Formula; Space group; Theory; Remark; Result
cubic MoNi7; Fm-3m, cubic; r2SCAN; -; magnetic moment 2.17 μB/formula unit
monoclinic Fe3Pt6Ni2Ag; C2/m, monoclinic; WC; another spin order may be lower; total moment μ_tot 13.70 μB per formula unit
rhombohedral Mo6NiSe8; R-3, rhombohedral; PBE; -; total magnetic moment 0.38 μB per formula unit
tetragonal Sr2Ca2V3O10; I4/mmm, tetragonal; r2SCAN; another spin order may be lower; total spin moment 2.99 μB/formula unit
rhombohedral Ga6MoO12; R-3, rhombohedral; r2SCAN; -; total spin moment 0.00 μB per formula unit
Mn5B2; C2/c; HSE12s; "doubtful: the result may owe much to the strain of another method's geometry; another spin order may be lower"; net magnetic moment 16.18 μB per formula unit
trigonal Hf2Ti3N4; P-3m1, trigonal; r2SCAN; -; total spin moment 0.00 μB/formula unit
tetragonal TlPb2Mg2V3O12; I41/acd, tetragonal; r2SCAN+U; -; total spin moment 0.00 μB/formula unit